We ran PBE on beryllonite (sodium beryllium phosphate) and found that its cell volume is 935.8 Å³, its number of formula units Z is 12 and its volume per atom is 11.14 Å³.

When trigonal C3 Ge3 Hf5 Pb1 (space group P3m1) is calculated with r2SCAN, the cell volume (12 atoms) is 241.9 Å³.

When rhombohedral Y₂Te₃ (yttrium sesquitelluride) (space group R3̄c) is calculated with PBEsol, the cell volume (hexagonal axes) is 1033 Å³ and the number of atoms in the cell is 30.

We ran PET-MAD-S 1.6 (machine-learned potential) on CaAuSi3 (space group I4mm) and found that its cell volume is 184.4 Å³, its number of atoms in the cell is 10 and its volume per atom is 18.44 Å³.

When Cu2ZnSiO4 (space group P-3m1) is calculated with SevenNet-l3i5 (machine-learned potential), the cell volume is 87.53 Å³ and the number of formula units Z is 1.

When FrRb2Ag3Bi2 (space group R-3m) is calculated with MS0, the cell volume (hexagonal axes, Z = 3) is 884.5 Å³.

When triclinic Cr2 O7 V2 (space group P1̄) is calculated with r2SCAN+U, the cell volume is 218.9 Å³ and the number of formula units Z is 2.

We ran r2SCAN+U+rVV10 on tetragonal Br10 Cu3 K4 (space group I4/mmm) and found that its cell volume is 930.2 Å³ and its number of atoms in the cell is 34.

We ran BEEF-vdW on monoclinic Ti1 W3 (space group C2/m) and found that its cell volume is 128.8 Å³ and its number of formula units Z is 2.

When hexagonal Hf2 In1 N1 (space group P6₃/mmc) is calculated with HSE06, the cell volume is 134.1 Å³ and the number of atoms in the cell is 8.

We ran r2SCAN+rVV10 on K3Pb2US6 (space group C2/m) and found that its cell volume (Z = 2) is 654.5 Å³ and its volume per atom is 27.27 Å³.

When tetragonal Ga2 Nb1 Ta2 (space group P4/mbm) is calculated with PET-OMat-S (machine-learned potential), the cell volume is 168.6 Å³ and the number of atoms in the cell is 10.